Computed values

PBEsol gives Sr2LiNS (#123) a cell volume per atom of 20.2 Å3/atom.

r²SCAN gives Cs2Ga2Sb2O7 (P-3m1) a cell volume per atom of 20.5 Å3/atom.